Computed values

According to r2SCAN, BrKO4 [Pnma] has a B/G ratio of 2.10, a speed of longitudinal sound waves of 3.28 km/s, a transverse elastic wave velocity v_t of 1.77 km/s, an average elastic wave velocity v_m of 1.98 km/s, a θ_Debye of 232 K and a minimal lattice thermal conductivity (k_min) of 0.59 W m⁻¹ K⁻¹.

At the r2SCAN level, Al2IrNi2RhTi2 [P-4m2] shows a B/G ratio of 2.50, a speed of longitudinal sound waves of 5.95 km/s, a transverse elastic wave velocity v_t of 3.04 km/s, an average elastic wave velocity v_m of 3.41 km/s, a θ_Debye of 426 K and a minimal lattice thermal conductivity (k_min) of 1.2 W m⁻¹ K⁻¹.

At the r2SCAN level, PtYZn [Cmcm] (remark: metallic, and in good metals electrons carry most of the heat) shows a B/G ratio of 2.49, a speed of longitudinal sound waves of 4.19 km/s, a transverse elastic wave velocity v_t of 2.14 km/s, an average elastic wave velocity v_m of 2.40 km/s, a θ_Debye of 266 K and a minimal lattice thermal conductivity (k_min) of 0.65 W m⁻¹ K⁻¹.

At the r²SCAN+rVV10 level, AgSn4Te5 [I4/mmm] (remark: metallic, and in good metals electrons carry most of the heat) shows a B/G ratio of 2.23, a speed of longitudinal sound waves of 3.41 km/s, a transverse elastic wave velocity v_t of 1.81 km/s, an average elastic wave velocity v_m of 2.02 km/s, a θ_Debye of 194 K and a minimal lattice thermal conductivity (k_min) of 0.41 W m⁻¹ K⁻¹.

At the r2SCAN level, Al2CaS4 [Pnma] shows a B/G ratio of 2.11, a speed of longitudinal sound waves of 6.41 km/s, a transverse elastic wave velocity v_t of 3.46 km/s, an average elastic wave velocity v_m of 3.86 km/s, a θ_Debye of 413 K and a minimal lattice thermal conductivity (k_min) of 0.96 W m⁻¹ K⁻¹.

According to r²SCAN+rVV10, C6H8O4Zn [P2/c] has a B/G ratio of 3.09, a speed of longitudinal sound waves of 3.97 km/s, a transverse elastic wave velocity v_t of 1.89 km/s, an average elastic wave velocity v_m of 2.13 km/s, a θ_Debye of 304 K and a minimal lattice thermal conductivity (k_min) of 0.99 W m⁻¹ K⁻¹.

According to r²SCAN+rVV10, CdSeTeZn [Cc] has a B/G ratio of 2.71, a speed of longitudinal sound waves of 3.74 km/s, a transverse elastic wave velocity v_t of 1.86 km/s, an average elastic wave velocity v_m of 2.09 km/s, a θ_Debye of 205 K and a minimal lattice thermal conductivity (k_min) of 0.45 W m⁻¹ K⁻¹.

According to r2SCAN, O6Sn2Zr [P-31m] has a B/G ratio of 1.99, a speed of longitudinal sound waves of 7.26 km/s, a transverse elastic wave velocity v_t of 3.98 km/s, an average elastic wave velocity v_m of 4.44 km/s, a θ_Debye of 574 K and a minimal lattice thermal conductivity (k_min) of 1.6 W m⁻¹ K⁻¹.

At the r2SCAN level, BeSe4Zn3 [P-43m] shows a B/G ratio of 1.97, a speed of longitudinal sound waves of 4.75 km/s, a transverse elastic wave velocity v_t of 2.62 km/s, an average elastic wave velocity v_m of 2.91 km/s, a θ_Debye of 313 K and a minimal lattice thermal conductivity (k_min) of 0.72 W m⁻¹ K⁻¹.

At the r²SCAN+rVV10 level, Au2P2S6 [C2/m] (remark: metallic, and in good metals electrons carry most of the heat) shows a B/G ratio of 1.98, a speed of longitudinal sound waves of 3.07 km/s, a transverse elastic wave velocity v_t of 1.69 km/s, an average elastic wave velocity v_m of 1.88 km/s, a θ_Debye of 201 K and a minimal lattice thermal conductivity (k_min) of 0.46 W m⁻¹ K⁻¹.

According to r2SCAN, SbTi6Zn [Pm-3] (remark: metallic, and in good metals electrons carry most of the heat) has a B/G ratio of 1.88, a speed of longitudinal sound waves of 5.78 km/s, a transverse elastic wave velocity v_t of 3.22 km/s, an average elastic wave velocity v_m of 3.59 km/s, a θ_Debye of 416 K and a minimal lattice thermal conductivity (k_min) of 1.0 W m⁻¹ K⁻¹.

According to r2SCAN, Al3Cu2NiScZr2 [Amm2] (remark: metallic, and in good metals electrons carry most of the heat) has a B/G ratio of 1.90, a speed of longitudinal sound waves of 6.21 km/s, a transverse elastic wave velocity v_t of 3.45 km/s, an average elastic wave velocity v_m of 3.85 km/s, a θ_Debye of 452 K and a minimal lattice thermal conductivity (k_min) of 1.1 W m⁻¹ K⁻¹.